Calculated properties

According to r2SCAN, Ti2Ga3Al4 (space group C2/m) has a mean Bader effective charge Q$_{B}$ of Ti of 1.04 e, a mean Bader effective charge Q$_{B}$ of Ga of -0.81 e and a mean Bader effective charge Q$_{B}$ of Al of 0.09 e.
According to r2SCAN+rVV10, BaGa$_{4}$Se$_{7}$ (space group Pc, monoclinic) has a mean Bader effective charge Q$_{B}$ of Ba of 1.56 e, a mean Bader effective charge Q$_{B}$ of Ga of 1.06 e and a mean Bader effective charge Q$_{B}$ of Se of -0.83 e.
At the r2SCAN level, Ni3Ir (space group Cmmm) shows a mean Bader effective charge Q$_{B}$ of Ni of 0.16 e and a mean Bader effective charge Q$_{B}$ of Ir of -0.47 e.
At the r2SCAN level, SrNi4Sb12 (space group Im-3) shows a mean Bader effective charge Q$_{B}$ of Sr of 1.39 e, a mean Bader effective charge Q$_{B}$ of Ni of -0.23 e and a mean Bader effective charge Q$_{B}$ of Sb of -0.04 e.
At the r2SCAN level, La2GaAlO6 (space group C2/m) shows a mean Bader effective charge Q$_{B}$ of La of 2.15 e, a mean Bader effective charge Q$_{B}$ of Ga of 2.01 e, a mean Bader effective charge Q$_{B}$ of Al of 2.59 e and a mean Bader effective charge Q$_{B}$ of O of -1.48 e.
According to r2SCAN+rVV10, UK₃Rb₂S₆ (space group C2/m, No. 12) has a mean Bader effective charge Q$_{B}$ of Rb of 0.80 e, a mean Bader effective charge Q$_{B}$ of K of 0.82 e, a mean Bader effective charge Q$_{B}$ of U of 2.22 e and a mean Bader effective charge Q$_{B}$ of S of -1.04 e.
According to r2SCAN, Mg5ZnIn2 (space group I4/mmm) has a mean Bader effective charge Q$_{B}$ of Mg of 1.09 e, a mean Bader effective charge Q$_{B}$ of Zn of -2.85 e and a mean Bader effective charge Q$_{B}$ of In of -1.30 e.
At the r2SCAN+rVV10 level, Rb2HgI2F2 (space group I4/mmm) shows a mean Bader effective charge Q$_{B}$ of Rb of 0.85 e, a mean Bader effective charge Q$_{B}$ of Hg of 0.85 e, a mean Bader effective charge Q$_{B}$ of I of -0.48 e and a mean Bader effective charge Q$_{B}$ of F of -0.80 e.
According to r2SCAN+U, La$_{3}$Al$_{2}$CrO$_{9}$ (space group P-3m1, trigonal) has a mean Bader effective charge Q$_{B}$ of La of 2.16 e, a mean Bader effective charge Q$_{B}$ of Al of 2.60 e, a mean Bader effective charge Q$_{B}$ of Cr of 1.86 e and a mean Bader effective charge Q$_{B}$ of O of -1.50 e.
At the r2SCAN+rVV10 level, SbAs (space group R3m, rhombohedral) shows a mean Bader effective charge Q$_{B}$ of Sb of 0.44 e and a mean Bader effective charge Q$_{B}$ of As of -0.44 e.
At the r2SCAN level, PdSn(BO3)2 (space group P-1) shows a mean Bader effective charge Q$_{B}$ of Pd of 1.04 e, a mean Bader effective charge Q$_{B}$ of Sn of 2.66 e, a mean Bader effective charge Q$_{B}$ of B of 2.42 e and a mean Bader effective charge Q$_{B}$ of O of -1.42 e.
According to r2SCAN+rVV10, BaAgBi$_{3}$ (space group Pmn2$_{1}$, orthorhombic) has a mean Bader effective charge Q$_{B}$ of Ba of 1.28 e, a mean Bader effective charge Q$_{B}$ of Ag of -0.28 e and a mean Bader effective charge Q$_{B}$ of Bi of -0.33 e.
At the r2SCAN level, MgFePt6 (space group P4/mmm) shows a mean Bader effective charge Q$_{B}$ of Mg of 1.66 e, a mean Bader effective charge Q$_{B}$ of Fe of 1.06 e and a mean Bader effective charge Q$_{B}$ of Pt of -0.45 e.
At the r2SCAN level, Ba2Pd4Ge3Sb (space group P-4m2) shows a mean Bader effective charge Q$_{B}$ of Ba of 1.28 e, a mean Bader effective charge Q$_{B}$ of Pd of -0.61 e, a mean Bader effective charge Q$_{B}$ of Ge of -0.03 e and a mean Bader effective charge Q$_{B}$ of Sb of -0.04 e.
According to r2SCAN, YbAu$_{3}$ (space group Pmmn, orthorhombic) has a mean Bader effective charge Q$_{B}$ of Yb of 1.57 e and a mean Bader effective charge Q$_{B}$ of Au of -0.52 e.
According to r2SCAN, WMn2P12 (space group C2/c) has a mean Bader effective charge Q$_{B}$ of W of 1.09 e, a mean Bader effective charge Q$_{B}$ of Mn of 0.53 e and a mean Bader effective charge Q$_{B}$ of P of -0.18 e.
At the r2SCAN+rVV10 level, CsI$_{4}$ (space group P2$_{1}$/c, monoclinic) shows a mean Bader effective charge Q$_{B}$ of Cs of 0.83 e and a mean Bader effective charge Q$_{B}$ of I of -0.21 e.
According to r2SCAN, In$_{3}$PaF$_{8}$ (space group Pm-3m, cubic) has a mean Bader effective charge Q$_{B}$ of In of 0.98 e, a mean Bader effective charge Q$_{B}$ of Pa of 3.25 e and a mean Bader effective charge Q$_{B}$ of F of -0.77 e.
At the r2SCAN level, ThTiPt4Al2 (space group R-3m) shows a mean Bader effective charge Q$_{B}$ of Th of 2.02 e, a mean Bader effective charge Q$_{B}$ of Ti of 1.62 e, a mean Bader effective charge Q$_{B}$ of Pt of -1.89 e and a mean Bader effective charge Q$_{B}$ of Al of 1.96 e.
At the r2SCAN+U level, CuCrTeO6 (space group P42nm) shows a mean Bader effective charge Q$_{B}$ of Cu of 1.49 e, a mean Bader effective charge Q$_{B}$ of Cr of 2.00 e, a mean Bader effective charge Q$_{B}$ of Te of 3.46 e and a mean Bader effective charge Q$_{B}$ of O of -1.16 e.
According to r2SCAN, InCrS$_{2}$ (space group Cm, monoclinic) has a mean Bader effective charge Q$_{B}$ of In of 0.62 e, a mean Bader effective charge Q$_{B}$ of Cr of 1.41 e and a mean Bader effective charge Q$_{B}$ of S of -1.01 e.
At the r2SCAN level, WAl$_{4}$ (space group Cm, monoclinic) shows a mean Bader effective charge Q$_{B}$ of W of -4.46 e and a mean Bader effective charge Q$_{B}$ of Al of 1.11 e.
According to r2SCAN, Cs$_{3}$Na(O$_{2}$)$_{4}$ (space group I-42m, tetragonal) has a mean Bader effective charge Q$_{B}$ of Cs of 0.89 e, a mean Bader effective charge Q$_{B}$ of Na of 0.90 e and a mean Bader effective charge Q$_{B}$ of O of -0.45 e.
At the r2SCAN level, Tb2Ru3Si5 (space group Ibam) shows a mean Bader effective charge Q$_{B}$ of Tb of 1.61 e, a mean Bader effective charge Q$_{B}$ of Ru of -1.14 e and a mean Bader effective charge Q$_{B}$ of Si of 0.04 e.
At the r2SCAN+rVV10 level, Rb3PbSn2Cl9 (space group P-3m1) shows a mean Bader effective charge Q$_{B}$ of Rb of 0.91 e, a mean Bader effective charge Q$_{B}$ of Pb of 1.30 e, a mean Bader effective charge Q$_{B}$ of Sn of 1.35 e and a mean Bader effective charge Q$_{B}$ of Cl of -0.75 e.
According to r2SCAN, CoIr$_{3}$ (space group Pmm2, orthorhombic) has a mean Bader effective charge Q$_{B}$ of Co of 0.57 e and a mean Bader effective charge Q$_{B}$ of Ir of -0.19 e.
According to r2SCAN+rVV10, S (space group C2, monoclinic) has a mean Bader effective charge Q$_{B}$ of S of 0.00 e.
According to r2SCAN+rVV10, Cs$_{2}$SiOS$_{2}$ (space group P-1, triclinic) has a mean Bader effective charge Q$_{B}$ of Cs of 0.83 e, a mean Bader effective charge Q$_{B}$ of Si of 2.99 e, a mean Bader effective charge Q$_{B}$ of O of -1.69 e and a mean Bader effective charge Q$_{B}$ of S of -1.48 e.
At the r2SCAN level, Hf$_{2}$Zr$_{3}$Zn (space group P4/mmm, tetragonal) shows a mean Bader effective charge Q$_{B}$ of Hf of -0.12 e, a mean Bader effective charge Q$_{B}$ of Zr of 0.55 e and a mean Bader effective charge Q$_{B}$ of Zn of -1.14 e.
According to r2SCAN, La$_{5}$Ge$_{3}$ (space group P6$_{3}$/mcm, hexagonal) has a mean Bader effective charge Q$_{B}$ of La of 1.20 e and a mean Bader effective charge Q$_{B}$ of Ge of -1.92 e.
At the r2SCAN+U level, Rb$_{2}$GaPu$_{3}$O$_{12}$ (space group C2/m, monoclinic) shows a mean Bader effective charge Q$_{B}$ of Rb of 0.92 e, a mean Bader effective charge Q$_{B}$ of Ga of 2.07 e, a mean Bader effective charge Q$_{B}$ of Pu of 2.75 e and a mean Bader effective charge Q$_{B}$ of O of -1.01 e.
At the r2SCAN level, In2Cr2TiS6 (space group C2/m) shows a mean Bader effective charge Q$_{B}$ of In of 0.76 e, a mean Bader effective charge Q$_{B}$ of Cr of 1.40 e, a mean Bader effective charge Q$_{B}$ of Ti of 1.87 e and a mean Bader effective charge Q$_{B}$ of S of -1.03 e.